Computed values

| Formula | Symmetry | Theory | Result | lab value |
|---|---|---|---|---|
| α-B₂O₃ | P3₁21 | r2SCAN meta-GGA | density 2.53 g/cm³; energy above competing phases -1925 meV/atom; cohesive energy 6.72 eV/atom | density 2.56 g/cm³ (B2O3-I (hexagonal)), cohesive energy 6.4718 eV per atom (hexagonal, 0 K) |
| MnNbBr₆ | R-3 | r2SCAN+U+rVV10 | density 4.76 g/cm³; energy above competing phases 83 meV/atom | - |
| Y₂Ga₂AlSi | P-6m2 | r2SCAN meta-GGA | density 5.04 g/cm³; energy above competing phases -3 meV/atom; cohesive energy 4.42 eV/atom; states at Fermi level 0.31 per eV per atom | - |
| BaBeB₂O₅ | C2 | r2SCAN+rVV10 | density 3.96 g/cm³; energy above competing phases 33 meV/atom; cohesive energy 6.60 eV/atom | - |
| β-KBiSe₂ | - | r2SCAN meta-GGA | density 5.51 g/cm³; energy above competing phases -59 meV/atom; cohesive energy 2.97 eV/atom | - |
| Na₃MnSb₂ | I-42d | r2SCAN meta-GGA | density 3.55 g/cm³; energy above competing phases 141 meV/atom; cohesive energy 2.31 eV/atom; states at Fermi level 0.30 per eV per atom | - |
| ReNiRu2 | Cmcm | r2SCAN meta-GGA | density 14.27 g/cm³; energy above competing phases 69 meV/atom; cohesive energy 6.20 eV/atom; states at Fermi level 0.92 per eV per atom | - |
| Tl₅AsS₄ | Cmc2₁ | DFT (PBEsol) | density 7.35 g/cm³ | - |
| Ba₃N | P6₃/mcm | r2SCAN+D3 | density 3.95 g/cm³; energy above competing phases -1 meV/atom; states at Fermi level 0.68 per eV per atom | - |
| LuCuO₂ | P6₃/mmc | r2SCAN meta-GGA | density 7.76 g/cm³; cohesive energy 6.05 eV/atom | - |
| RhSbTe | P2₁3 | r2SCAN meta-GGA | density 8.73 g/cm³; energy above competing phases -68 meV/atom; cohesive energy 3.97 eV/atom | RhSbTe (pyrite type): density 8.96 g/cm³ (298 K, X-ray density) |
| Ag₂AuIn₄Pb₂ | I4/mmm | r2SCAN meta-GGA | density 9.30 g/cm³; cohesive energy 2.80 eV/atom; states at Fermi level 0.412 per eV per atom | - |
| Cs2Pd3Tl4In | R-3m | r2SCAN meta-GGA | density 8.26 g/cm³; energy above competing phases 21 meV/atom; cohesive energy 2.74 eV/atom; states at Fermi level 0.43 per eV per atom | - |
| CsCu(OH)3 | Cmcm | r2SCAN meta-GGA | density 3.81 g/cm³; energy above competing phases 61 meV/atom; cohesive energy 3.61 eV/atom | - |
| SmPt₂In₇ | I4/mmm | r2SCAN meta-GGA | density 9.66 g/cm³; energy above competing phases -14 meV/atom; states at Fermi level 0.27 per eV per atom | - |
| BAsO3 | Cc | r2SCAN meta-GGA | density 3.23 g/cm³; energy above competing phases 29 meV/atom; cohesive energy 5.39 eV/atom | - |
| Sr₂AuAs | P2₁/m | r2SCAN meta-GGA | density 6.38 g/cm³; energy above competing phases 17 meV/atom; cohesive energy 3.60 eV/atom | - |
| Ac2MgVO6 | R-3 | r2SCAN+U | density 8.33 g/cm³; energy above competing phases -48 meV/atom | - |
| KZn₄P₃ | R-3m | r2SCAN meta-GGA | density 4.10 g/cm³; energy above competing phases -8 meV/atom; cohesive energy 2.52 eV/atom | - |
| CaNi₄O₈ | R-3m | r2SCAN+U | density 4.32 g/cm³; energy above competing phases 15 meV/atom | - |
| SmCuAs₂ | P4/nmm | r2SCAN meta-GGA | density 7.79 g/cm³; energy above competing phases -32 meV/atom; states at Fermi level 0.19 per eV per atom | - |
| Pr₃MgBi₅ | P6₃/mcm | r2SCAN meta-GGA | density 9.13 g/cm³; energy above competing phases 93 meV/atom; states at Fermi level 0.57 per eV per atom | - |
| LaBiN2 | C2/c | r2SCAN meta-GGA | density 8.58 g/cm³; cohesive energy 4.48 eV/atom | - |
| A15 Nb₃Au | - | DFT (PBEsol) | density 11.40 g/cm³; mean distance to the nearest neighbour 2.663 Å; lattice constant a 5.174 Å; mean distance from the Au site to its 12 nearest neighbours 2.892 Å | a = 5.203 Å (A15, arc-melted, annealed 1 week at 1400 C) |
| L12 VAl₃ | - | r2SCAN meta-GGA | density 3.63 g/cm³; energy above competing phases 131 meV/atom; cohesive energy 4.07 eV/atom | VAl3 (I4/mmm): density 3.685 g/cm³ (X-ray) |
| NaBa₂CuO₄ | I4/mmm | r2SCAN meta-GGA | density 5.52 g/cm³; energy above competing phases -31 meV/atom; cohesive energy 4.56 eV/atom | - |
| SbNH3Cl7 | R3 | r2SCAN+D4 | density 2.62 g/cm³; energy above competing phases 78 meV/atom | - |
| Au₄IrO₄ | C2/m | r2SCAN meta-GGA | density 12.77 g/cm³; energy above competing phases 444 meV/atom; cohesive energy 3.50 eV/atom; states at Fermi level 0.27 per eV per atom | - |
| Mg₃Ag₈Ga₅ | Cmmm | r2SCAN meta-GGA | density 7.79 g/cm³; energy above competing phases 46 meV/atom; cohesive energy 2.69 eV/atom; states at Fermi level 0.25 per eV per atom | - |
| Rb₄PdSb₄ | C2/m | r2SCAN+rVV10 | density 4.69 g/cm³; energy above competing phases 53 meV/atom; cohesive energy 2.62 eV/atom | - |
| Ta₂W₄CN₅ | Cm | r2SCAN meta-GGA | density 15.57 g/cm³; mean distance to the nearest neighbour 2.191 Å; lattice constant a 5.804 Å; lattice constant b 5.749 Å; lattice constant c 7.675 Å; β of the conventional cell 100.9 ° | - |
| Ba2HfSe4 | I4/mmm | r2SCAN meta-GGA | density 5.84 g/cm³; cohesive energy 4.97 eV/atom | - |